DFT results

| Compound | Space group | Theory | ρ_calc [g/cm³] | Energy relative to competing phases [meV per atom] | Cohesive energy per atom [eV/atom] | Density of states at the Fermi energy [per eV per atom] |
|---|---|---|---|---|---|---|
| Co₂FeB | Pnma | r²SCAN | 8.05 | 74 | 5.26 | 0.59 |
| YTi2N3 | Immm | r²SCAN | 5.66 | 177 | 6.41 | 0.41 |